First-principles data

We ran the RPA on the volume (on PBEsol's orbitals) on Cs2SnBr2Cl4 (I4/mmm) and found that its V$_{RPA}$ is 32.06 A^3/atom.
We ran the RPA on the volume (on PBEsol's orbitals) on Ba$_{2}$BiI (R$\bar{3}$m, #166) and found that its V$_{RPA}$ is 45.71 A^3/atom.